Within PET-OMat-S (machine-learned potential), Zn6S5Se (space group P-4m2, tetragonal) is found to have a unit cell volume of 249.0 Å³, a number of atoms in the cell of 12 and a volume per atom of 20.75 Å³.

Ta5Cr3 (space group P4/mmm, tetragonal) was studied in hybrid DFT (HSE06), where its unit cell volume equals 124.0 Å³ and its number of atoms in the cell equals 8.

Within r2SCAN+D4+SOC, SiCl2F3I (space group Cmce, orthorhombic) is found to have a unit cell volume of 1266 Å³, a number of atoms in the cell of 56 and a volume per atom of 22.61 Å³.

Within DFT (r2SCAN), VFeRu2 (space group Fm-3m, cubic) is found to have a unit cell volume (16 atoms) of 212.2 Å³.

Within N12, Ba6NaCd2In3 (space group Immm, orthorhombic) is found to have a unit cell volume (Z = 2) of 920.3 Å³.

Within MACE-MPA-0+D3(BJ) (machine-learned potential), MgHfO3 (space group P4mm, tetragonal) is found to have a unit cell volume of 69.38 Å³, a number of formula units Z of 1 and a volume per atom of 13.88 Å³.

Within r2SCAN+rVV10, Cu3Pd(P2O7)2 (space group P-1, triclinic) is found to have a unit cell volume of 255.9 Å³ and a number of formula units Z of 1.

BaMgNH (space group P4/nmm, tetragonal) was studied in DFT (r2SCAN), where its unit cell volume (Z = 2) equals 132.5 Å³.